Computed values

We ran r2SCAN meta-GGA on PtCuAl (space group Fdd2) and found that its energy above hull is 75 meV/atom, its cohesive energy is 5.05 eV/atom, its states at Fermi level is 0.20 per eV per atom, its unenhanced Sommerfeld coefficient is 1.41 mJ/(mol K²), its density is 11.7 g/cm³ and its formation energy with spin-orbit coupling is -0.645 eV/atom. We ran r2SCAN, quasi-harmonic to first order, at constant pressure, with the electrons' part, if any on Suzuki-type Li6MgBr8 and found that its heat capacity at constant pressure at 300 K by r2SCAN is 387 J/(mol K). When BaNiSn3 (space group I4mm) is calculated with r2SCAN meta-GGA, the vibrational entropy (50 K) is 32.0 J/(mol K), the vibrational entropy (100 K) is 88.0 J/(mol K), the vibrational entropy (200 K) is 164.0 J/(mol K), the vibrational entropy (298 K) is 212.0 J/(mol K), the vibrational entropy (600 K) is 298.0 J/(mol K) and the vibrational entropy (1000 K) is 361.0 J/(mol K). When Ca3Pd4In2 (space group C2/m) is calculated with r2SCAN meta-GGA, the energy above hull is 38 meV/atom, the cohesive energy is 3.77 eV/atom, the states at Fermi level is 0.48 per eV per atom, the unenhanced Sommerfeld coefficient is 10.17 mJ/(mol K²) and the density is 6.32 g/cm³. When In3CrO6 (space group R-3) is calculated with r2SCAN+U, the vibrational entropy (50 K) is 10 J/(mol K), the vibrational entropy (100 K) is 42 J/(mol K), the vibrational entropy (200 K) is 119 J/(mol K), the vibrational entropy (298 K) is 188 J/(mol K), the vibrational entropy (600 K) is 339 J/(mol K) and the vibrational entropy (1000 K) is 461 J/(mol K). We ran PBEsol+DMFT on TiNb2Ge2 (space group P4/mbm) and found that its electronic heat capacity coefficient γ is 3.950 mJ/(mol K²). When TiV2TaC4 (space group R3m) is calculated with PBEsol+DMFT, the electronic heat capacity coefficient γ is 9.648 mJ/(mol K²). We ran PBEsol+DMFT on Mo2V2STe7 (space group P3m1) and found that its electronic heat capacity coefficient γ is 47.64 mJ/(mol K²). We ran DFT (PBEsol) on CaPtP (space group P6_3/mmc) and found that its lowest optical phonon at the zone centre (negative if imaginary) is 58.20 cm⁻¹, its mean linear thermal expansion coefficient at 300 K is 10.74 10⁻⁶/K, its mean Grüneisen parameter at 300 K is 1.452, its heat capacity at constant pressure at 300 K is 71.28 J/(mol K) and its entropy at 298.15 K is 104.07 J/(mol K). When TiPt2Al4 (space group R-3m) is calculated with PBEsol+DMFT, the electronic heat capacity coefficient γ is 21.945 mJ/(mol K²). When Zr4PtAu3 (space group Cm) is calculated with r2SCAN meta-GGA, the energy above hull is 25 meV/atom, the cohesive energy is 5.56 eV/atom, the states at Fermi level is 0.76 per eV per atom, the unenhanced Sommerfeld coefficient is 14.40 mJ/(mol K²), the density is 11.89 g/cm³ and the formation energy with spin-orbit coupling is -0.767 eV/atom. When TlMnGeSe3 (space group P2_1/m) is calculated with r2SCAN+rVV10, the energy above hull is 56 meV/atom, the cohesive energy is 3.52 eV/atom, the states at Fermi level is 0.33 per eV per atom, the unenhanced Sommerfeld coefficient is 4.68 mJ/(mol K²), the density is 6.18 g/cm³ and the formation energy with spin-orbit coupling is -0.494 eV/atom. We ran PBEsol+DMFT on TaCoPt2Al4 (space group P4/mmm) and found that its electronic heat capacity coefficient γ is 20.008 mJ/(mol K²). When the (101) surface of WRu3Si2 (space group P4/mmm) (11.0 Å film) is calculated with PBEsol+DMFT, the electronic heat capacity coefficient γ is 7.704 mJ/(mol K²). We ran r2SCAN meta-GGA on NbNiCu (space group P6/mmm) and found that its energy above hull is 66 meV/atom, its cohesive energy is 5.07 eV/atom, its states at Fermi level is 0.80 per eV per atom, its unenhanced Sommerfeld coefficient is 5.67 mJ/(mol K²) and its density is 9.05 g/cm³. We ran r2SCAN+rVV10 on Ba2Al2Bi3 (space group C2/m) and found that its energy above hull is 89 meV/atom, its cohesive energy is 3.39 eV/atom, its states at Fermi level is 0.21 per eV per atom, its unenhanced Sommerfeld coefficient is 3.50 mJ/(mol K²), its density is 6.49 g/cm³ and its formation energy with spin-orbit coupling is -0.577 eV/atom. When LaCrAsO (space group P4/nmm) is calculated with r2SCAN meta-GGA, the vibrational entropy (50 K) is 12.4 J/(mol K), the vibrational entropy (100 K) is 40.0 J/(mol K), the vibrational entropy (200 K) is 87.6 J/(mol K), the vibrational entropy (298 K) is 122.0 J/(mol K), the vibrational entropy (600 K) is 188.0 J/(mol K) and the vibrational entropy (1000 K) is 238.0 J/(mol K). When Ru2NbSi (space group P4/mmm) is calculated with r2SCAN meta-GGA, the energy above hull is 61 meV/atom, the cohesive energy is 6.44 eV/atom, the states at Fermi level is 0.64 per eV per atom, the unenhanced Sommerfeld coefficient is 6.08 mJ/(mol K²) and the density is 9.59 g/cm³. When Y3NbN4 (space group Cmmm) is calculated with r2SCAN meta-GGA, the energy above hull is 72 meV/atom, the cohesive energy is 6.48 eV/atom, the states at Fermi level is 0.23 per eV per atom, the unenhanced Sommerfeld coefficient is 4.40 mJ/(mol K²) and the density is 6.48 g/cm³. We ran r2SCAN meta-GGA on Nb2AuC (space group R-3m) and found that its energy above hull is 0.0 meV/atom, its cohesive energy is 6.45 eV/atom, its states at Fermi level is 0.51 per eV per atom, its unenhanced Sommerfeld coefficient is 4.80 mJ/(mol K²), its density is 10.9 g/cm³ and its formation energy with spin-orbit coupling is -0.481 eV/atom. We ran r2SCAN+U on BaSrMo2O6 (space group I4/mmm) and found that its energy above hull is 31 meV/atom, its states at Fermi level is 0.14 per eV per atom, its unenhanced Sommerfeld coefficient is 3.2 mJ/(mol K²) and its density is 6.43 g/cm³. When WPd2 (space group Immm) ((001)-plane biaxial strain: +3%) is calculated with PBEsol+DMFT, the electronic heat capacity coefficient γ is 4.371 mJ/(mol K²). We ran r2SCAN+rVV10 on La6PtSe2S3 (space group C2/m) and found that its energy above hull is 29 meV/atom, its cohesive energy is 6.01 eV/atom, its states at Fermi level is 0.47 per eV per atom, its unenhanced Sommerfeld coefficient is 13.2 mJ/(mol K²), its density is 6.65 g/cm³ and its formation energy with spin-orbit coupling is -2.165 eV/atom. When Ba4IrGa (space group C2/c) is calculated with r2SCAN meta-GGA, the energy above hull is 91 meV/atom, the cohesive energy is 3.26 eV/atom, the states at Fermi level is 0.38 per eV per atom, the unenhanced Sommerfeld coefficient is 5.34 mJ/(mol K²), the density is 5.65 g/cm³ and the formation energy with spin-orbit coupling is -0.225 eV/atom.